First-principles data

hexagonal MoTe2 (0001) contacted by V2B3 (010)
functional: r2SCAN+rVV10 with HSE06 band edges
remark: this method failed a lab check: a barrier's change between two metals on one substrate
ΦBn: 0.34 eV
ΦBp: 0.86 eV

CuScS2 (11-20) contacted by hexagonal NbN (10-10)
functional: r2SCAN+rVV10 with HSE06 band edges
remark: this method failed a lab check: a barrier's change between two metals on one substrate
ΦBn: 1.15 eV
ΦBp: 0.702 eV

interface between TaRu and 3C-SiC (110)
functional: r2SCAN with HSE06 band edges
remark: this method failed its lab check
ΦBn: 0.98 eV
ΦBp: 1.24 eV

Fddd TiGe2(111) on I-42m Ag2ZnSnS4(110)
functional: r2SCAN+rVV10 with HSE06 band edges
remark: this method failed a lab check: a barrier's change between two metals on one substrate
ΦBn: -0.02 eV
ΦBp: 1.34 eV

a-Ta0.7Zr0.3O2.35/Si
functional: r2SCAN with hybrid band edges
remark: a learned potential made the glass; this method failed its lab check
conduction band offset (CBO, barrier for electrons): 0.615 eV
valence band offset (VBO, barrier for holes): 3.812 eV

LaLuO3 (100) contacted by LaMg (110)
functional: r2SCAN+rVV10 with HSE06 band edges
remark: this method failed a lab check: a barrier's change between two metals on one substrate
ΦBn: 1.79 eV
ΦBp: 4.77 eV

Ti3AlC2 on Ga2AsP(001)
functional: r2SCAN with HSE06 band edges
remark: this method failed its lab check
ΦBn: 0.75 eV
ΦBp: 1.06 eV

anatase-structured TiO2 (001)–Rh (111) interface
functional: r2SCAN+rVV10 with HSE06 band edges
ΦBn: 0.61 eV
experiment: Rh on TiO2 (rutile): Schottky barrier for electrons 0.6 eV (n-type, in air)

P63/mmc PdTe(10-10) on I-42d CuBS2(110)
functional: r2SCAN+rVV10 with HSE06 band edges
remark: this method failed a lab check: a barrier's change between two metals on one substrate
ΦBn: 1.50 eV
ΦBp: 1.23 eV

YPt2 on Si(110)
functional: r2SCAN with HSE06 band edges
remark: this method failed its lab check
ΦBn: 0.55 eV
ΦBp: 0.57 eV

Al4CO4 (010) contacted by Au (100), lattice match 3
functional: r2SCAN+rVV10 with HSE06 band edges
remark: this method failed a lab check: a barrier's change between two metals on one substrate
ΦBn: 2.65 eV
ΦBp: 2.56 eV

CuAlS2 (101) contacted by VB2 (10-11)
functional: r2SCAN+rVV10 with HSE06 band edges
remark: this method failed a lab check: a barrier's change between two metals on one substrate
ΦBn: 1.62 eV
ΦBp: 1.51 eV

Al (110)/monolayer MoTe2 junction
functional: r2SCAN+rVV10 with HSE06 band edges
remark: this method failed a lab check: a barrier's change between two contacts, against spectra
ΦBn: 0.433 eV
ΦBp: 0.943 eV

Sc on InGaP2(110)
functional: r2SCAN with HSE06 band edges
remark: this method failed a lab check: a barrier's change between two contacts on one III–V crystal; this method failed a lab check: a barrier's change between two nitrides or other such compounds on Si or Ge
ΦBn: 0.82 eV
ΦBp: 0.91 eV

TiO2 (100) (P42/mnm) contacted by TiN (100)
functional: r2SCAN+rVV10 with HSE06 band edges
remark: this method failed a lab check: a barrier's change between two metals on one substrate
ΦBn: 0.465 eV
ΦBp: 2.91 eV

6H SiC (10-10) contacted by TaC (100)
functional: r2SCAN+rVV10 with HSE06 band edges
remark: this method failed a lab check: a barrier's change between two metals on one substrate
ΦBn: 1.59 eV
ΦBp: 1.32 eV

R-3m PdCoO2(01-15) on P4/nmm LaOF(101)
functional: r2SCAN+rVV10 with HSE06 band edges
remark: this method failed a lab check: a barrier's change between two metals on one substrate
ΦBn: 4.67 eV
ΦBp: 1.72 eV

hexagonal MoS2 (0001) contacted by CoSi (111)
functional: r2SCAN+rVV10 with HSE06 band edges
remark: this method failed a lab check: a barrier's change between two metals on one substrate
ΦBn: 0.674 eV
ΦBp: 0.772 eV

a-Dy0.8Al0.2O1.09N0.27/InGaAs2
functional: r2SCAN with hybrid band edges
remark: a learned potential made the glass; this method failed its lab check; 4f levels left out
conduction band offset (CBO, barrier for electrons): 2.223 eV
valence band offset (VBO, barrier for holes): 1.313 eV

Fm-3m Al(111) on Fd-3m Lu2Sn2O7(110)
functional: r2SCAN+rVV10 with HSE06 band edges
remark: this method failed a lab check: a barrier's change between two metals on one substrate
ΦBn: 2.05 eV
ΦBp: 2.40 eV

interface between Ni2Si and GaN (0001)
functional: r2SCAN with HSE06 band edges
remark: this method failed its lab check
ΦBn: 1.07 eV
ΦBp: 2.08 eV

MgGa2 on GaN(10-10)
functional: r2SCAN with HSE06 band edges
remark: this method failed its lab check
ΦBn: 1.33 eV
ΦBp: 1.82 eV

interface between Ta and Ga2AsSb (110)
functional: r2SCAN with HSE06 band edges
remark: this method failed a lab check: a barrier's change between two contacts on one III–V crystal; this method failed a lab check: a barrier's change between two nitrides or other such compounds on Si or Ge
ΦBn: 0.11 eV
ΦBp: 0.31 eV

SrSi on Si(110), with segregated Cl
functional: r2SCAN with HSE06 band edges
remark: this method failed its lab check
ΦBn: 0.47 eV
ΦBp: 0.65 eV